1. orthorhombic iron copper nickel germanide (Fe3CuNi2Ge2) (Fmmm, no. 69): LDA (remark: doubtful: it includes the strain energy of another functional's geometry) ΔHf -0.1 eV atom⁻¹
2. monoclinic ZnCdHgAsI3 (Pm, no. 6): GGA-PBEsol ΔHf -0.5 eV atom⁻¹
3. Ga2Al (C2/m): HSE ΔHf 0.0 eV atom⁻¹
4. orthorhombic CsNaMgCdBi2 (Pmm2, no. 25): HSE ΔHf -0.4 eV atom⁻¹